DFT results

Formula  Symmetry  Functional  Result
CsRbO4  #12  r2SCAN meta-GGA  E_above_hull 2 meV per atom; cohesive energy Ec 3.08 eV per atom; volumetric mass density 3.64 g/cm^3
KBCF6  #14  r2SCAN meta-GGA  electron DOS mass mde 0.98 m_e; CB effective density of states at room temperature 2.4e+19 per cm³; gap to the next-higher conduction band 0.12 eV; hole eff. mass 26 m_e; hole density-of-states effective mass 16 m_e; effective valence band density of states (300 K) 1.6e+21 per cm³